Within r2SCAN+U, CoFeAlO4 in P4_1, No. 76 is found to have an ab-plane effective electron mass of 14 mₑ and an electron effective mass along c of 13 mₑ. Within DFT-PBEsol, cubic rubidium hexaiodotellurate is found to have a formation energy per atom of -0.76 eV atom⁻¹. Pnma SrNbO3(100) on Pnma LaLuO3(100) was studied in r2SCAN+rVV10, where its d_min (film–substrate) equals 2.05 Å and its interfacial dipole equals 0.197 eV. Ca2Mg2AsSe2Cl in Imm2 was studied in PET-OMAD-S (machine-learned potential), where its G_VRH equals 29.62 GPa, its Hill Young's modulus EH equals 73.43 GPa, its maximum zone-centre phonon frequency ω_max of the modelled cell equals 277.1 cm-1, its excess enthalpy over a mechanical mixture of I4/mmm Ca4AsSe2Cl and I4/mmm Mg4AsSe2Cl equals 28.34 meV/atom, its ν (Hill average) equals 0.240 and its vL (polycrystal) equals 4.903 km s⁻¹. Within DFT-r2SCAN, Dy3NiGaS7 in P6_3, No. 173 is found to have an rms atomic displacement of dysprosium per Cartesian direction at 298 K of 0.089 Å, an rms atomic displacement of nickel per Cartesian direction at 298 K of 0.090 Å, an rms atomic displacement of gallium per Cartesian direction at 298 K of 0.087 Å and an rms atomic displacement of sulfur per Cartesian direction at 298 K of 0.088 Å. The point defect Ag_Bi in bismuth oxyselenide in I4/mmm, No. 139 (substituted fraction x = 1/10) was studied in DFT-r2SCAN, where its a-axis lattice constant equals 3.888 Å, its c equals 12.87 Å, its mean dopant–neighbour distance over the 4 closest atoms equals 2.604 Å and its atomic volume change ΔΩ/Ω0 equals 4.484 %. Within r2SCAN+rVV10, Tl2BiSbSe4 in Imma, No. 74 is found to have a L* of 81, a CIELAB red-green coordinate a* of -2, a b* coordinate in CIELAB colour space of -5 and a colour coordinate C* (CIELAB) of 6. HfFe4Ga in F-43m, No. 216 was studied in DFT-r2SCAN, where its interband ε2 at 3 eV equals 15 and its interband ε2 at 5 eV equals 9.2. Electrons in Ca2MoO5 in C2 was studied in r2SCAN + SOC (remark: The electrons are so heavy that they may hop rather than move in bands, which the calculation assumes), where its peak thermoelectric power factor per relaxation time at room temperature equals 9.3 ×10¹⁰ W/(m K² s), its peak thermoelectric power factor per relaxation time at 600 K equals 10 ×10¹⁰ W/(m K² s) and its peak thermoelectric power factor per relaxation time at 900 K equals 9.3 ×10¹⁰ W/(m K² s). Within r2SCAN+rVV10, CuIn4O3(OH)9 in P1, No. 1 is found to have a formation energy per atom of -1.35 eV atom⁻¹. In2TeSe in Fmmm (-0.75% biaxial strain in the (010) plane) was studied in mBJ, where its calculated VBM–CBM gap equals 0.27 eV. Within r2SCAN + SOC, electrons in CsGaHP3O10 in C2 is found to have a Seebeck coefficient S at T = 900 K and doping concentration 1e+18 cm⁻³ of -546 μV/K, a Seebeck coefficient S at T = 900 K and doping concentration 1e+19 cm⁻³ of -349 μV/K and a Seebeck coefficient S at T = 900 K and doping concentration 1e+20 cm⁻³ of -165 μV/K. The (0001) face of paraelectric barium aluminate was studied in r2SCAN+rVV10, where its surface energy per unit area equals 1.38 J m-2. Within DFT-r2SCAN, CaPuF6 in Fm-3m is found to have an energy separation to the next valence band of the same spin of 0.28 eV. CsKAgSb in P2_1/m, No. 11 was studied in HLE16, where its ⟨ε∞⟩ equals 5.327 and its isotropically averaged refractive index n(λ → ∞) equals 2.308. calcium peroxide in Pna2_1, No. 33 (ε_biax = -3% in the (001) plane) was studied in r2SCAN+D3(BJ)-ATM, where its lowest Γ-point phonon frequency excluding acoustic modes (imaginary reported as negative) equals 135.4 cm-1, its ⟨ε∞⟩ equals 3.268 and its isotropically averaged refractive index n(λ → ∞) equals 1.808. As measured, unstrained CaO2 (tetragonal, I4/mmm) has a refractive index of 1.895 (at 589 nm). Within DFT-HSE06, Lu in P63/mmc is found to have a lowest Γ-point phonon frequency excluding acoustic modes (imaginary reported as negative) of 64.78 cm-1. PdSi2P3 in Imm2 was studied in DFT-r2SCAN, where its wavelength at the reflectance minimum equals 650 nm and its R at the reflectance dip equals 36 %. Zr3Tc2Au in P4/mmm, No. 123 was studied in DFT-r2SCAN, where its interband ε2 at 0.5 eV equals 44, its interband ε2 at 0.75 eV equals 26, its interband ε2 at 1 eV equals 21, its interband ε2 at 1.25 eV equals 21, its interband ε2 at 1.5 eV equals 25 and its interband ε2 at 2 eV equals 22. Within LAK, PdNiAgIn2 in P3m1 (at 8 GPa) is found to have an average DOS within approximately ±0.2 eV of the Fermi level of 0.511 states/eV per atom. zincblende mercury telluride was studied in revPBE, where its TO phonon frequency at Γ equals 88.8 cm-1. Experiment gives HgTe (F-43m) a zone-centre TO phonon of 116 cm⁻¹. Within r2SCAN + SOC, SrYCuTe2Se in Cmcm, No. 63 is found to have a spin splitting of the valence band of 0.00 meV, a valence-band linear Rashba/Dresselhaus spin-splitting coefficient of 0.00 eV Å, a CB spin splitting of 0.00 meV and a SOC-induced spin-splitting parameter α (conduction band) of 0.00 eV Å. Within r2SCAN+rVV10, the (0 0 1) face of ordered CdTe0.25Se0.5S0.25 in I-42m, No. 121 (terminated by half a layer of Cd over TeS, from the bulk band edges) is found to have a valence band maximum below the vacuum level of 5.54 eV. Within DFT-r2SCAN, Ag7Ge in Fm-3m, No. 225 is found to have a formation energy per atom of 0.07 eV atom⁻¹.